compound & symmetry & theory & remark & result \\
\hline
Pb2Th2IBr11 & No. 1 & DFT (r2SCAN) & - & volume of the unit cell 612.0 Å³; number of atoms in the cell 16 \\
TiNbGeSi3 & No. 5 & DFT-PBEsol & - & cell volume 173.8 Å³; number of formula units Z 2 \\
Ga3B2P5 & No. 160 & DFT (LDA) & - & unit cell volume (hexagonal axes, Z = 3) 487.6 Å³ \\
V2TaSi3C6 & No. 156 & PET-MAD-S 1.6 (machine-learned potential) & - & unit-cell volume (Z = 1) 136.0 Å³ \\
AlTlO2 & No. 227 & PET-OMAD-S (machine-learned potential) & - & volume of the conventional unit cell 513.5 Å³; number of atoms in the cell 32; volume per atom 16.05 Å³ \\
1:2 ordered perovskite barium magnesium tantalate & - & r2SCAN+D3 & - & unit cell volume (15 atoms) 203.6 Å³ \\
Cd3HgZn2Te6 & P3m1 & DFT-PBE & - & cell volume 409.8 Å³; number of formula units Z 1; volume per atom 34.15 Å³ \\
Na2Li2TaNb3O12 & R3 & DFT-PBEsol & - & volume of the conventional unit cell (hexagonal axes) 679.3 Å³; number of formula units Z 3 \\
CdMg6O7 & No. 139 & SevenNet-0 (machine-learned potential) & - & cell volume 291.8 Å³; number of atoms in the cell 28 \\
L12 Pt3Sn & Pm-3m & r2SCAN+SOC & - & volume of the unit cell 65.14 Å³; number of formula units Z 1; volume per atom 16.28 Å³ \\
1T-HfS2 & P-3m1 & rVV10 & - & unit cell volume (Z = 1) 67.97 Å³ \\
HgMgO2 & No. 8 & PET-OMat-S (machine-learned potential) & - & cell volume 120.3 Å³; number of formula units Z 2 \\
CoIrLaO6 & No. 149 & DFT-PBEsol & - & unit cell volume 112.5 Å³; number of atoms in the cell 9 \\
AlGa2InO6 & No. 8 & DFT-PBEsol & - & unit-cell volume (20 atoms) 221.9 Å³ \\
wurtzite boron phosphide & No. 186 & CAM-B3LYP & - & unit cell volume 46.37 Å³; number of formula units Z 2 \\
orthorhombic bismuth metasilicate & No. 36 & r2SCAN+rVV10 & - & volume of the conventional unit cell 438.4 Å³; number of formula units Z 4 \\
Sn2Cd2AsSb3 & No. 5 & DFT (r2SCAN) & - & unit-cell volume (16 atoms) 531.8 Å³ \\
Li7N2F & No. 65 & DFT (r2SCAN) & - & unit cell volume 206.2 Å³; number of formula units Z 2; volume per atom 10.31 Å³ \\
NbB3 & No. 15 & DFT (r2SCAN) & - & cell volume V (Z = 8) 276.8 Å³; volume per atom 8.650 Å³ \\
Ga5AsSb4 & I-4 & DFT (r2SCAN) & - & volume of the conventional unit cell 550.3 Å³; number of atoms in the cell 20 \\
Al3Ga5TeSe7 & No. 156 & rev-vdW-DF2 & - & unit-cell volume 411.2 Å³; number of atoms in the cell 16 \\
Sn4AuRb5 & No. 2 & DFT (r2SCAN) & - & unit cell volume 900.8 Å³; number of formula units Z 2 \\
MnCrSe2 & No. 164 & MACE-MPA-0 (machine-learned potential) & not the ground state & conventional cell volume (Z = 1) 77.24 Å³ \\
MgCu3O4 & No. 84 & r2SCAN+U & - & unit cell volume 161.3 Å³; number of atoms in the cell 16 \\
RhPSe & No. 29 & DFT (r2SCAN) & - & cell volume V 198.4 Å³; number of formula units Z 4; volume per atom 16.53 Å³ \\
Al2PdZr & No. 63 & AM05 & - & volume of the unit cell (Z = 4) 268.4 Å³; volume per atom 16.77 Å³ \\
In2Ti6N & No. 164 & DFT-PBEsol & - & volume of the unit cell 142.3 Å³; number of formula units Z 1 \\
Pt2Cu & I4/mmm & PET-OMat-S (machine-learned potential) & - & unit cell volume 86.35 Å³; number of atoms in the cell 6; volume per atom 14.39 Å³ \\
AuCuNa2H6 & No. 139 & DFT (r2SCAN) & - & conventional cell volume 202.0 Å³; number of atoms in the cell 20 \\
Ag4RhSc5 & No. 123 & PET-OMAD-S (machine-learned potential) & - & conventional cell volume 186.3 Å³; number of atoms in the cell 10 \\
CdAg2SiTe3Se & No. 1 & DFT (r2SCAN) & - & unit cell volume (8 atoms) 240.6 Å³ \\
GaInO3 & No. 15 & DFT (r2SCAN) & - & unit cell volume (40 atoms) 492.4 Å³ \\